DFT results

r²SCAN+rVV10 run on monoclinic Ba8Pd2Cu (space group #12) finished: magnitude of e²qQ/h at the Cu site = 24.0 MHz, Cu NQR frequency ν_NQR (highest line) = 12.1 MHz
r²SCAN+rVV10 run on triclinic C16H12FNO2S (space group #2) finished: magnitude of e²qQ/h at the S site = 19.3 MHz, S NQR frequency ν_NQR (highest line) = 9.64 MHz, EFG V_zz (F) = 22.9 ×10²¹ V/m², fluorine electric field gradient (EFG) asymmetry parameter = 0.07
r²SCAN+rVV10 run on C8H6ClNO4 (space group P-1) finished: magnitude of e²qQ/h at the Cl site = 73.2 MHz, Cl NQR frequency ν_NQR (highest line) = 36.9 MHz
r2SCAN run on monoclinic Cr3NiN (space group #11) finished: magnitude of e²qQ/h at the N site = 0.320 MHz, N NQR frequency ν_NQR (highest line) = 0.315 MHz
r²SCAN+rVV10 run on monoclinic Tl3ScSb2Te6 (space group #12) finished: magnitude of e²qQ/h at the Sb site = 25.7 MHz, Sb NQR frequency ν_NQR (highest line) = 7.71 MHz
r2SCAN run on MgNiRh2N (space group P4/mmm) finished: magnitude of e²qQ/h at the Ni site = 27.4 MHz, Ni NQR frequency ν_NQR (highest line) = 13.7 MHz, EFG V_zz (Rh) = 5.84 ×10²¹ V/m², rhodium electric field gradient (EFG) asymmetry parameter = 0.81, EFG V_zz (N) = -1.31 ×10²¹ V/m², nitrogen electric field gradient (EFG) asymmetry parameter = 0.00
r²SCAN+rVV10 run on rhombohedral NaSbTeS (space group #160) finished: magnitude of e²qQ/h at the Sb site = 2.56 MHz, Sb NQR frequency ν_NQR (highest line) = 0.767 MHz, EFG V_zz (Te) = 3.26 ×10²¹ V/m², tellurium electric field gradient (EFG) asymmetry parameter = 0.00, EFG V_zz (S) = -2.08 ×10²¹ V/m², sulfur electric field gradient (EFG) asymmetry parameter = 0.00
r²SCAN+rVV10 run on monoclinic Sr2OIBr (space group #12) finished: magnitude of e²qQ/h at the I site = 39.2 MHz, I NQR frequency ν_NQR (highest line) = 11.0 MHz, EFG V_zz (Br) = 5.90 ×10²¹ V/m², bromine electric field gradient (EFG) asymmetry parameter = 0.35, magnitude of e²qQ/h at the Br site = 44.1 MHz, Br NQR frequency ν_NQR (highest line) = 22.5 MHz
r2SCAN run on orthorhombic LaRuSn (space group #62) finished: magnitude of e²qQ/h at the Ru site = 86.6 MHz, Ru NQR frequency ν_NQR (highest line) = 25.6 MHz, EFG V_zz (Sn) = 9.87 ×10²¹ V/m², tin electric field gradient (EFG) asymmetry parameter = 0.92
r²SCAN+U+rVV10 run on orthorhombic Cs2CoAuI6 (space group #69) finished: magnitude of e²qQ/h at the Co site = 61.9 MHz, Co NQR frequency ν_NQR (highest line) = 12.8 MHz
r2SCAN run on tetragonal ZrPt6Zn (space group #123) finished: magnitude of e²qQ/h at the Zn site = 1.30 MHz, Zn NQR frequency ν_NQR (highest line) = 0.390 MHz
r2SCAN run on trigonal SrTa2O6 (strontium metatantalate) (space group #162) finished: magnitude of e²qQ/h at the Ta site = 245 MHz, Ta NQR frequency ν_NQR (highest line) = 52.5 MHz, EFG V_zz (O) = 0.68 ×10²¹ V/m², oxygen electric field gradient (EFG) asymmetry parameter = 0.22, magnitude of e²qQ/h at the O site = 0.422 MHz, O NQR frequency ν_NQR (highest line) = 0.125 MHz
r²SCAN+rVV10 run on monoclinic CrTiSe4 (space group #10) finished: magnitude of e²qQ/h at the Ti site = 14.2 MHz, Ti NQR frequency ν_NQR (highest line) = 3.03 MHz
r²SCAN+rVV10 run on orthorhombic RbLaCdS3 (space group #63) finished: magnitude of e²qQ/h at the La site = 32.9 MHz, La NQR frequency ν_NQR (highest line) = 6.30 MHz, EFG V_zz (Cd) = -9.03 ×10²¹ V/m², cadmium electric field gradient (EFG) asymmetry parameter = 0.07
r2SCAN run on orthorhombic SrCaCuSi3 (space group #69) finished: magnitude of e²qQ/h at the Ca site = 0.349 MHz, Ca NQR frequency ν_NQR (highest line) = 0.074 MHz, EFG V_zz (Cu) = 5.70 ×10²¹ V/m², copper electric field gradient (EFG) asymmetry parameter = 0.01, magnitude of e²qQ/h at the Cu site = 30.3 MHz, Cu NQR frequency ν_NQR (highest line) = 15.2 MHz
r2SCAN run on monoclinic ScZrSe3 (space group #12) finished: magnitude of e²qQ/h at the Zr site = 12.9 MHz, Zr NQR frequency ν_NQR (highest line) = 3.81 MHz
r2SCAN run on ScNi2Zn4 (space group I4/mmm) finished: magnitude of e²qQ/h at the Ni site = 14.7 MHz, Ni NQR frequency ν_NQR (highest line) = 7.33 MHz, EFG V_zz (Zn) = -4.07 ×10²¹ V/m², zinc electric field gradient (EFG) asymmetry parameter = 0.56, magnitude of e²qQ/h at the Zn site = 12.0 MHz, Zn NQR frequency ν_NQR (highest line) = 3.42 MHz
r²SCAN+U run on orthorhombic MnVF4 (space group #65) finished: magnitude of e²qQ/h at the V site = 2.04 MHz, V NQR frequency ν_NQR (highest line) = 0.421 MHz
r2SCAN run on triclinic LiBeBO3 (space group #2) finished: magnitude of e²qQ/h at the Be site = 0.431 MHz, Be NQR frequency ν_NQR (highest line) = 0.239 MHz, EFG V_zz (B) = 2.77 ×10²¹ V/m², boron electric field gradient (EFG) asymmetry parameter = 0.24, magnitude of e²qQ/h at the B site = 2.72 MHz, B NQR frequency ν_NQR (highest line) = 1.37 MHz
r²SCAN+rVV10 run on triclinic ZnSb2F12 (zinc hexafluoroantimonate) (space group #2) finished: magnitude of e²qQ/h at the Sb site = 68.7 MHz, Sb NQR frequency ν_NQR (highest line) = 20.4 MHz
r2SCAN run on hexagonal TiMo2GaC2 (space group #194) finished: magnitude of e²qQ/h at the Mo site = 1.01 MHz, Mo NQR frequency ν_NQR (highest line) = 0.302 MHz, EFG V_zz (Ga) = -13.4 ×10²¹ V/m², gallium electric field gradient (EFG) asymmetry parameter = 0.00, magnitude of e²qQ/h at the Ga site = 55.5 MHz, Ga NQR frequency ν_NQR (highest line) = 27.8 MHz
r²SCAN+rVV10 run on trigonal AsI3 (arsenic triiodide) (space group #162) finished: magnitude of e²qQ/h at the I site = 879 MHz, I NQR frequency ν_NQR (highest line) = 264 MHz
r2SCAN run on hexagonal Zr2AsP (space group #194) finished: magnitude of e²qQ/h at the As site = 6.48 MHz, As NQR frequency ν_NQR (highest line) = 3.24 MHz, EFG V_zz (P) = 0.75 ×10²¹ V/m², phosphorus electric field gradient (EFG) asymmetry parameter = 0.00
r2SCAN run on tetragonal Cs2RbPa2O7 (space group #139) finished: magnitude of e²qQ/h at the Rb site = 0.985 MHz, Rb NQR frequency ν_NQR (highest line) = 0.493 MHz
r²SCAN+rVV10 run on hexagonal SrCaTe2 (space group #194) finished: magnitude of e²qQ/h at the Ca site = 0.116 MHz, Ca NQR frequency ν_NQR (highest line) = 0.025 MHz, EFG V_zz (Te) = -1.47 ×10²¹ V/m², tellurium electric field gradient (EFG) asymmetry parameter = 0.00
r2SCAN run on VCr2Pt9 (space group P4/mmm) finished: magnitude of e²qQ/h at the Cr site = 1.10 MHz, Cr NQR frequency ν_NQR (highest line) = 0.552 MHz
r²SCAN+rVV10 run on monoclinic C12H13NO3S (space group #4) finished: magnitude of e²qQ/h at the S site = 29.9 MHz, S NQR frequency ν_NQR (highest line) = 17.3 MHz
r2SCAN run on ZrTaAl (space group Imma) finished: magnitude of e²qQ/h at the Ta site = 1785 MHz, Ta NQR frequency ν_NQR (highest line) = 382 MHz, EFG V_zz (Al) = 3.32 ×10²¹ V/m², aluminum electric field gradient (EFG) asymmetry parameter = 0.80, magnitude of e²qQ/h at the Al site = 11.8 MHz, Al NQR frequency ν_NQR (highest line) = 3.22 MHz
r2SCAN run on orthorhombic MgAuZn2 (space group #59) finished: magnitude of e²qQ/h at the Zn site = 3.08 MHz, Zn NQR frequency ν_NQR (highest line) = 0.817 MHz
r2SCAN run on rhombohedral CrRh4Ge2 (space group #166) finished: magnitude of e²qQ/h at the Ge site = 2.96 MHz, Ge NQR frequency ν_NQR (highest line) = 0.493 MHz
r2SCAN run on LaIr4B4 (space group P42/n) finished: magnitude of e²qQ/h at the B site = 1.25 MHz, B NQR frequency ν_NQR (highest line) = 0.682 MHz